Calculated properties

| Compound | Space group | Functional | Result |
|---|---|---|---|
| Ga2Se5 | I4/m, No. 87 | HSE06 hybrid DFT | theoretical min. direct gap 2.35 eV; theoretical band gap with SOC 2.26 eV |
| Na2BiAuCl6 | P1, No. 1 | HSE06 hybrid DFT | theoretical min. direct gap 4.40 eV; theoretical band gap with SOC 3.22 eV; theoretical minimum direct band gap with spin-orbit coupling 3.30 eV |